Computed values

La4Fe3Al16 in #123 / r²SCAN / hull distance: 105 meV/atom / cohesive energy: 4.10 eV atom⁻¹ / Fermi-level density of states: 0.31 per eV per atom / unrenormalized Sommerfeld coefficient γ0: 16.8 mJ/(mol K²) / D_calc: 4.28 g/cm³